Compound, Space group, Functional, Magnetic moment per formula unit [μB]
ScTi6Ge, "P-6m2, hexagonal", r2SCAN meta-GGA, 0.09
Y3Cu4ScW8O32, "C2, monoclinic", HSE06 hybrid DFT, 0.00